First-principles data

Compound	Space group	Theory	Remark	Result
BiSbO2I2	Cm, no. 8	r²SCAN	-	unit cell volume (Z = 2) 313.3 Å³
LiSmTe2	R-3m	r²SCAN	doubtful: the cell isn't fully relaxed	cell volume V (hexagonal axes) 364.4 Å³; number of atoms in the cell 12
ordered PbHf0.5Ti0.5O3	Pmm2, no. 25	GGA-PBEsol	-	conventional cell volume (10 atoms) 133.8 Å³
Na2SnCl4F2	C2/m, no. 12	SevenNet-0 (machine-learned potential)	-	unit cell volume 410.8 Å³; number of atoms in the cell 18
InGaAlAs3	P3m1, no. 156	GGA-PBE	-	cell volume V (6 atoms) 153.4 Å³
Ca23CrZr4O32	P2/m	r2SCAN0	-	unit cell volume 853.8 Å³; number of atoms in the cell 60
CdSeF6	R-3, no. 148	r²SCAN	-	unit-cell volume (hexagonal axes, Z = 3) 348.2 Å³; volume per atom 14.51 Å³
Zn5S2Se2Te	I-4m2	DFT-LDA	-	volume of the unit cell 430.8 Å³; number of formula units Z 2; volume per atom 21.54 Å³
LaMnGa	Amm2, no. 38	r²SCAN	-	cell volume 704.1 Å³; number of formula units Z 10
Hf4Ir4Bi3Sb	P-43m, no. 215	r2SCAN+rVV10	-	volume of the unit cell (Z = 1) 258.3 Å³
NiZnGa	P42/mmc, no. 131	GGA-PBEsol	-	cell volume V (6 atoms) 87.58 Å³
Zn2Hg2SSeTe2	Cmm2, no. 35	PET-OMAD-S (machine-learned potential)	-	cell volume V 436.5 Å³; number of formula units Z 2; volume per atom 27.28 Å³
Sr2Mn2FeCuP4	Pccm, no. 49	r²SCAN	-	unit-cell volume (20 atoms) 377.4 Å³
InGaAl2P2Sb2	Pm, no. 6	LAK	-	volume of the conventional unit cell 215.4 Å³; number of formula units Z 1; volume per atom 26.92 Å³
ordered ScRuGe0.5Si0.5	Pmn21, no. 31	PET-OMAD-S (machine-learned potential)	-	cell volume V (12 atoms) 192.1 Å³; volume per atom 16.01 Å³
Rb3Fe2Cl9	P-3m1	r2SCAN+U+rVV10	-	cell volume 355.9 Å³; number of formula units Z 1